First-principles data

Ca2O7Ta2 [Cmc2_1, orthorhombic], n-type conduction; HSE06 with spin–orbit coupling; Seebeck coefficient at 900 K (doping 1e+18 per cm³) -612 μV/K; Seebeck coefficient at 900 K (doping 1e+19 per cm³) -414 μV/K; Seebeck coefficient at 900 K (doping 1e+20 per cm³) -220 μV/K; Seebeck coefficient at 900 K (doping 1e+21 per cm³) -75 μV/K
GeSe2Zn [P3m1, trigonal], n-type conduction; r2SCAN with spin–orbit coupling; Seebeck coefficient at 900 K (doping 1e+18 per cm³) -656 μV/K; Seebeck coefficient at 900 K (doping 1e+19 per cm³) -461 μV/K; Seebeck coefficient at 900 K (doping 1e+20 per cm³) -278 μV/K; Seebeck coefficient at 900 K (doping 1e+21 per cm³) -128 μV/K
Tm2O2(CN2) [P-3m1], holes; r2SCAN with spin–orbit coupling; Seebeck coefficient at 900 K (doping 1e+18 per cm³) 833 μV/K; Seebeck coefficient at 900 K (doping 1e+19 per cm³) 635 μV/K; Seebeck coefficient at 900 K (doping 1e+20 per cm³) 437 μV/K; Seebeck coefficient at 900 K (doping 1e+21 per cm³) 240 μV/K
N2S2Sn [C2/m, monoclinic], n-type conduction; r2SCAN with spin–orbit coupling; Seebeck coefficient at 900 K (doping 1e+18 per cm³) -696 μV/K; Seebeck coefficient at 900 K (doping 1e+19 per cm³) -498 μV/K; Seebeck coefficient at 900 K (doping 1e+20 per cm³) -300 μV/K; Seebeck coefficient at 900 K (doping 1e+21 per cm³) -107 μV/K
α-BaO8P2Sn, p-type conduction; r2SCAN with spin–orbit coupling; Seebeck coefficient at 900 K (doping 1e+18 per cm³) 802 μV/K; Seebeck coefficient at 900 K (doping 1e+19 per cm³) 604 μV/K; Seebeck coefficient at 900 K (doping 1e+20 per cm³) 406 μV/K; Seebeck coefficient at 900 K (doping 1e+21 per cm³) 210 μV/K
Bi4GeS7 [Cm, monoclinic], n-type conduction; r2SCAN with spin–orbit coupling (remark: The undoped crystal's own electrons and holes change the coefficient by 10 μV/K or more up to 10¹⁹ per cm³ at 600 K and up to 10¹⁹ at 900 K, and the second set's often at heavier doping and lower temperature too. Those values hang on the gap, and on giving electrons and holes the same relaxation time. r2SCAN usually makes a gap too narrow. HSE06 gives these bands a gap of 0.56 eV); Seebeck coefficient at 900 K (doping 1e+18 per cm³) -132 μV/K; Seebeck coefficient at 900 K (doping 1e+19 per cm³) -166 μV/K; Seebeck coefficient at 900 K (doping 1e+20 per cm³) -131 μV/K
reedmergnerite (BNaO8Si3), n-type conduction; r2SCAN with spin–orbit coupling; Seebeck coefficient at 900 K (doping 1e+18 per cm³) -550 μV/K; Seebeck coefficient at 900 K (doping 1e+19 per cm³) -353 μV/K; Seebeck coefficient at 900 K (doping 1e+20 per cm³) -168 μV/K
Pt2RbS3 [R-3m, rhombohedral], n-type conduction; HSE06 with spin–orbit coupling; Seebeck coefficient at 900 K (doping 1e+18 per cm³) -672 μV/K; Seebeck coefficient at 900 K (doping 1e+19 per cm³) -474 μV/K; Seebeck coefficient at 900 K (doping 1e+20 per cm³) -279 μV/K; Seebeck coefficient at 900 K (doping 1e+21 per cm³) -102 μV/K